Simulation summary

BaIrF$_{6}$ (R-3m, no. 166), biaxially strained by -1.5% in the (11-20) plane; r²SCAN (remark: doubtful: the cells may be in different spin or electronic states, so their differences needn't come from the stated change); strain component in the direction normal to (11-20) 1.773 %